{"formula": "RbNa₂Cu₃As₂ (rubidium sodium copper arsenide)", "sg": "No. 166", "xc": "DFT-r2SCAN", "Vzz(As) [×10²¹ V/m²]": 1.30, "As-site field-gradient asymmetry parameter": 0.00, "unsigned quadrupole coupling constant (QCC) of As [MHz]": 9.74, "max. NQR freq. (As) [MHz]": 4.87}
{"formula": "Ba₂SnTe₅ (barium tin telluride)", "sg": "No. 62", "xc": "r²SCAN+rVV10", "Vzz(Ba) [×10²¹ V/m²]": -1.12, "Ba-site field-gradient asymmetry parameter": 0.79, "unsigned quadrupole coupling constant (QCC) of Ba [MHz]": 6.38, "max. NQR freq. (Ba) [MHz]": 3.51, "Vzz(Sn) [×10²¹ V/m²]": -11.7, "Sn-site field-gradient asymmetry parameter": 0.18}
{"formula": "Pd₆In₂Sb (palladium indium antimonide)", "sg": "No. 189", "xc": "DFT-r2SCAN", "Vzz(In) [×10²¹ V/m²]": 12.4, "In-site field-gradient asymmetry parameter": 0.00, "unsigned quadrupole coupling constant (QCC) of In [MHz]": 231, "max. NQR freq. (In) [MHz]": 38.4, "Vzz(Sb) [×10²¹ V/m²]": 11.2, "Sb-site field-gradient asymmetry parameter": 0.00}
{"formula": "Ba-Pb-Sn compound BaPbSn", "sg": "No. 156", "xc": "DFT-r2SCAN", "Vzz(Ba) [×10²¹ V/m²]": 2.91, "Ba-site field-gradient asymmetry parameter": 0.00, "unsigned quadrupole coupling constant (QCC) of Ba [MHz]": 16.6, "max. NQR freq. (Ba) [MHz]": 8.30, "Vzz(Pb) [×10²¹ V/m²]": -12.3, "Pb-site field-gradient asymmetry parameter": 0.00}
{"formula": "Ca-Au-Zn compound Ca₅Au₄Zn", "sg": "No. 123", "xc": "DFT-r2SCAN", "Vzz(Zn) [×10²¹ V/m²]": 1.03, "Zn-site field-gradient asymmetry parameter": 0.00, "unsigned quadrupole coupling constant (QCC) of Zn [MHz]": 3.05, "max. NQR freq. (Zn) [MHz]": 0.914}
{"formula": "La-Au-Zn compound La₃Au₂Zn", "sg": "No. 65", "xc": "DFT-r2SCAN", "Vzz(Zn) [×10²¹ V/m²]": 1.74, "Zn-site field-gradient asymmetry parameter": 0.36, "unsigned quadrupole coupling constant (QCC) of Zn [MHz]": 5.12, "max. NQR freq. (Zn) [MHz]": 1.50}
{"formula": "La-Pd-Pt compound La₈PdPt₅", "sg": "No. 82", "xc": "DFT-r2SCAN", "Vzz(Pd) [×10²¹ V/m²]": -11.0, "Pd-site field-gradient asymmetry parameter": 0.00, "unsigned quadrupole coupling constant (QCC) of Pd [MHz]": 176, "max. NQR freq. (Pd) [MHz]": 52.7}
{"formula": "Nb-Ni-Ag compound Nb₂Ni₉Ag", "sg": "No. 123", "xc": "DFT-r2SCAN", "Vzz(Nb) [×10²¹ V/m²]": 0.57, "Nb-site field-gradient asymmetry parameter": 0.00, "unsigned quadrupole coupling constant (QCC) of Nb [MHz]": 4.40, "max. NQR freq. (Nb) [MHz]": 0.733}
{"formula": "wurtz-stannite Ag₂ZnSiS₄", "xc": "DFT-r2SCAN", "Vzz(Ag) [×10²¹ V/m²]": 5.71, "Ag-site field-gradient asymmetry parameter": 0.67, "Vzz(Zn) [×10²¹ V/m²]": 1.53, "Zn-site field-gradient asymmetry parameter": 0.56, "unsigned quadrupole coupling constant (QCC) of Zn [MHz]": 4.50, "max. NQR freq. (Zn) [MHz]": 1.28}
{"formula": "C13H18ClNO2S", "sg": "P-1", "xc": "r²SCAN+rVV10", "Vzz(N) [×10²¹ V/m²]": -10.3, "N-site field-gradient asymmetry parameter": 0.31, "unsigned quadrupole coupling constant (QCC) of N [MHz]": 5.09, "max. NQR freq. (N) [MHz]": 4.21, "Vzz(S) [×10²¹ V/m²]": 3.35, "S-site field-gradient asymmetry parameter": 0.15}
{"formula": "Sc₈CSe₃S₄", "sg": "No. 166", "xc": "DFT-r2SCAN", "Vzz(C) [×10²¹ V/m²]": -0.03, "Vzz(Se) [×10²¹ V/m²]": -3.66, "Se-site field-gradient asymmetry parameter": 0.25}
{"formula": "Y-Sc compound YSc", "sg": "No. 12", "xc": "DFT-r2SCAN", "Vzz(Y) [×10²¹ V/m²]": -2.36, "Y-site field-gradient asymmetry parameter": 0.24, "Vzz(Sc) [×10²¹ V/m²]": 1.20, "Sc-site field-gradient asymmetry parameter": 0.98, "unsigned quadrupole coupling constant (QCC) of Sc [MHz]": 6.40, "max. NQR freq. (Sc) [MHz]": 1.23}
{"formula": "PdAu2Zn4", "sg": "Cmmm", "xc": "DFT-r2SCAN", "Vzz(Pd) [×10²¹ V/m²]": 5.51, "Pd-site field-gradient asymmetry parameter": 0.45, "unsigned quadrupole coupling constant (QCC) of Pd [MHz]": 87.9, "max. NQR freq. (Pd) [MHz]": 25.4}
{"formula": "ZrGeCl₆", "sg": "No. 12", "xc": "r²SCAN+rVV10", "Vzz(Zr) [×10²¹ V/m²]": -2.22, "Zr-site field-gradient asymmetry parameter": 0.36, "unsigned quadrupole coupling constant (QCC) of Zr [MHz]": 9.46, "max. NQR freq. (Zr) [MHz]": 2.77, "Vzz(Ge) [×10²¹ V/m²]": 4.03, "Ge-site field-gradient asymmetry parameter": 0.30}
{"formula": "Sr2Ag5Zn2", "sg": "P4/mmm", "xc": "DFT-r2SCAN", "Vzz(Zn) [×10²¹ V/m²]": -0.76, "Zn-site field-gradient asymmetry parameter": 0.00, "unsigned quadrupole coupling constant (QCC) of Zn [MHz]": 2.23, "max. NQR freq. (Zn) [MHz]": 0.670}
{"formula": "NaLaTeS", "sg": "No. 166", "xc": "r²SCAN+rVV10", "Vzz(Na) [×10²¹ V/m²]": 0.172, "Na-site field-gradient asymmetry parameter": 0.00, "unsigned quadrupole coupling constant (QCC) of Na [MHz]": 0.433, "max. NQR freq. (Na) [MHz]": 0.217, "Vzz(La) [×10²¹ V/m²]": 1.82, "La-site field-gradient asymmetry parameter": 0.00}
{"formula": "Sc₂HfNbN₄ (scandium hafnium niobium nitride)", "sg": "No. 10", "xc": "DFT-r2SCAN", "Vzz(Hf) [×10²¹ V/m²]": -2.76, "Hf-site field-gradient asymmetry parameter": 1, "unsigned quadrupole coupling constant (QCC) of Hf [MHz]": 225, "max. NQR freq. (Hf) [MHz]": 43.0, "Vzz(Nb) [×10²¹ V/m²]": 1.50, "Nb-site field-gradient asymmetry parameter": 0.85}
{"formula": "Nb-Fe-Rh compound Nb₂Fe₃Rh", "sg": "No. 194", "xc": "DFT-r2SCAN", "Vzz(Nb) [×10²¹ V/m²]": 1.55, "Nb-site field-gradient asymmetry parameter": 0.00, "unsigned quadrupole coupling constant (QCC) of Nb [MHz]": 12.0, "max. NQR freq. (Nb) [MHz]": 2.00, "Vzz(Fe) [×10²¹ V/m²]": 3.26, "Fe-site field-gradient asymmetry parameter": 0.90}
{"formula": "Mg2VAu8", "sg": "C2/m", "xc": "DFT-r2SCAN", "Vzz(Mg) [×10²¹ V/m²]": 0.49, "unsigned quadrupole coupling constant (QCC) of Mg [MHz]": 2.37, "max. NQR freq. (Mg) [MHz]": 0.711}
{"formula": "Ag2BiCl5", "sg": "C2/c", "xc": "r²SCAN+rVV10", "Vzz(Ag) [×10²¹ V/m²]": 3.34, "Ag-site field-gradient asymmetry parameter": 0.55, "Vzz(Bi) [×10²¹ V/m²]": 20.0, "Bi-site field-gradient asymmetry parameter": 0.56, "unsigned quadrupole coupling constant (QCC) of Bi [MHz]": 204, "max. NQR freq. (Bi) [MHz]": 33.1}
{"formula": "Cu-Au-Al compound Cu₂Au₆Al", "sg": "No. 136", "xc": "DFT-r2SCAN", "Vzz(Cu) [×10²¹ V/m²]": -0.62, "Cu-site field-gradient asymmetry parameter": 0.47, "unsigned quadrupole coupling constant (QCC) of Cu [MHz]": 3.30, "max. NQR freq. (Cu) [MHz]": 1.71, "Vzz(Al) [×10²¹ V/m²]": 0.84, "Al-site field-gradient asymmetry parameter": 0.06}
{"formula": "NaCr₂RhO₈ (sodium chromium rhodium oxide)", "sg": "No. 12", "xc": "DFT-r2SCAN", "Vzz(Na) [×10²¹ V/m²]": -0.77, "Na-site field-gradient asymmetry parameter": 0.78, "unsigned quadrupole coupling constant (QCC) of Na [MHz]": 1.93, "max. NQR freq. (Na) [MHz]": 1.06, "Vzz(Cr) [×10²¹ V/m²]": 2.24, "Cr-site field-gradient asymmetry parameter": 0.51}
{"formula": "LiSbF4", "sg": "P213", "xc": "DFT-r2SCAN", "Vzz(Li) [×10²¹ V/m²]": -0.052, "Li-site field-gradient asymmetry parameter": 0.00, "unsigned quadrupole coupling constant (QCC) of Li [MHz]": 0.050, "max. NQR freq. (Li) [MHz]": 0.025, "Vzz(Sb) [×10²¹ V/m²]": -36.1, "Sb-site field-gradient asymmetry parameter": 0.00}
{"formula": "CdMnSnCl6", "sg": "P-31c", "xc": "r²SCAN+U+rVV10", "Vzz(Cd) [×10²¹ V/m²]": 0.99, "Cd-site field-gradient asymmetry parameter": 0.00, "Vzz(Mn) [×10²¹ V/m²]": 0.087, "Mn-site field-gradient asymmetry parameter": 0.00, "unsigned quadrupole coupling constant (QCC) of Mn [MHz]": 0.693, "max. NQR freq. (Mn) [MHz]": 0.208}